With r²SCAN, we obtain for orthorhombic Cu2Yb in Imma a plasma frequency ωp of 3.81 eV, a r.m.s. Fermi speed of 4.14 ×10⁵ m/s, a ρλ of 14.8 ×10⁻¹⁶ Ω m², a minimum unscreened plasma frequency of 3.59 eV, a maximum plasma energy ħω_p of 4.18 eV and a product of resistivity and electron mean free path along the most favourable axis of 12.1 ×10⁻¹⁶ Ω m². With r²SCAN+rVV10, we obtain for triclinic Ag2RbAsCl8 in P-1 a plasma frequency ωp of 0.56 eV, a r.m.s. Fermi speed of 1.70 ×10⁵ m/s, a ρλ of 301 ×10⁻¹⁶ Ω m², a minimum unscreened plasma frequency of 0.12 eV, a maximum plasma energy ħω_p of 0.91 eV and a product of resistivity and electron mean free path along the most favourable axis of 121 ×10⁻¹⁶ Ω m². Calculations on LaFe2Si2 in I4/mmm with r²SCAN yield a plasma frequency ωp of 2.80 eV, a r.m.s. Fermi speed of 3.14 ×10⁵ m/s, a ρλ of 20.5 ×10⁻¹⁶ Ω m², a minimum unscreened plasma frequency of 2.60 eV, a maximum plasma energy ħω_p of 3.17 eV and a product of resistivity and electron mean free path along the most favourable axis of 16.4 ×10⁻¹⁶ Ω m². With r²SCAN+rVV10, we obtain for CsReCl6 in R-3 a plasma frequency ωp of 0.87 eV, a r.m.s. Fermi speed of 1.36 ×10⁵ m/s, a ρλ of 94.0 ×10⁻¹⁶ Ω m², a minimum unscreened plasma frequency of 0.69 eV, a maximum plasma energy ħω_p of 0.95 eV and a product of resistivity and electron mean free path along the most favourable axis of 81.3 ×10⁻¹⁶ Ω m². With r²SCAN, we obtain for Mg2RhIrO8 in Cmmm a plasma frequency ωp of 0.38 eV, a r.m.s. Fermi speed of 1.22 ×10⁵ m/s, a ρλ of 442 ×10⁻¹⁶ Ω m², a minimum unscreened plasma frequency of 0.35 eV, a maximum plasma energy ħω_p of 0.40 eV and a product of resistivity and electron mean free path along the most favourable axis of 387 ×10⁻¹⁶ Ω m². Calculations on CeNi4Si in Cmmm with r²SCAN yield a plasma frequency ωp of 3.66 eV, a r.m.s. Fermi speed of 3.01 ×10⁵ m/s, a ρλ of 11.8 ×10⁻¹⁶ Ω m², a minimum unscreened plasma frequency of 3.16 eV, a maximum plasma energy ħω_p of 4.20 eV and a product of resistivity and electron mean free path along the most favourable axis of 9.41 ×10⁻¹⁶ Ω m². With r²SCAN+rVV10, we obtain for monoclinic HfCu2Li2Te4 in C2/m a plasma frequency ωp of 1.10 eV, a r.m.s. Fermi speed of 3.21 ×10⁵ m/s, a ρλ of 137 ×10⁻¹⁶ Ω m², a minimum unscreened plasma frequency of 0.44 eV, a maximum plasma energy ħω_p of 1.63 eV and a product of resistivity and electron mean free path along the most favourable axis of 66.5 ×10⁻¹⁶ Ω m². Calculations on orthorhombic Ag10Pd2Sr in Fmmm with r²SCAN yield a plasma frequency ωp of 5.33 eV, a r.m.s. Fermi speed of 8.28 ×10⁵ m/s, a ρλ of 14.9 ×10⁻¹⁶ Ω m², a minimum unscreened plasma frequency of 5.20 eV, a maximum plasma energy ħω_p of 5.42 eV and a product of resistivity and electron mean free path along the most favourable axis of 14.0 ×10⁻¹⁶ Ω m². Calculations on Sc3Pt3Al8 in C2/m with r²SCAN yield a plasma frequency ωp of 3.18 eV, a r.m.s. Fermi speed of 4.44 ×10⁵ m/s, a ρλ of 22.7 ×10⁻¹⁶ Ω m², a minimum unscreened plasma frequency of 2.63 eV, a maximum plasma energy ħω_p of 3.79 eV and a product of resistivity and electron mean free path along the most favourable axis of 16.4 ×10⁻¹⁶ Ω m². With r²SCAN, we obtain for Ta4GeB2As in P-6m2 a plasma frequency ωp of 3.79 eV, a r.m.s. Fermi speed of 4.40 ×10⁵ m/s, a ρλ of 17.3 ×10⁻¹⁶ Ω m², a minimum unscreened plasma frequency of 2.93 eV, a maximum plasma energy ħω_p of 5.10 eV and a product of resistivity and electron mean free path along the most favourable axis of 10.4 ×10⁻¹⁶ Ω m². Calculations on monoclinic ZnZrBaAs3 in P21/m with r²SCAN+rVV10 yield a plasma frequency ωp of 2.61 eV, a r.m.s. Fermi speed of 3.89 ×10⁵ m/s, a ρλ of 30.6 ×10⁻¹⁶ Ω m², a minimum unscreened plasma frequency of 1.40 eV, a maximum plasma energy ħω_p of 3.11 eV and a product of resistivity and electron mean free path along the most favourable axis of 20.0 ×10⁻¹⁶ Ω m². With r²SCAN, we obtain for monoclinic Zn2Au4Mg3 in C2/m a plasma frequency ωp of 7.15 eV, a r.m.s. Fermi speed of 11.2 ×10⁵ m/s, a ρλ of 11.2 ×10⁻¹⁶ Ω m², a minimum unscreened plasma frequency of 6.64 eV, a maximum plasma energy ħω_p of 7.55 eV and a product of resistivity and electron mean free path along the most favourable axis of 10.1 ×10⁻¹⁶ Ω m².